| Compound | Space group | Case | Theory | Result |
|---|---|---|---|---|
| In3AsSe2S | Pmn21 | (110) surface, ending in S over InSe, from the bulk band edges | r²SCAN+rVV10 | VBM depth below vacuum 5.67 eV |
| ordered Zr0.125Ti0.875N | Fm-3m, No. 225 | (100) slab, terminated by ZrTi3N4 over Ti4N4 and, on the other side, terminated by Ti4N4 over ZrTi3N4 | r²SCAN | mean surface energy γ 1.46 J/m2; average of the principal surface stresses (mean of both faces, tension positive) 3.7 N/m |
| V5SiO12 | P2/m | - | r²SCAN+U | cell volume per atom 9.4 Å³ per atom |
| VSe2 | P21/m, No. 11 | - | r²SCAN+rVV10 | formation energy -0.84 eV per atom |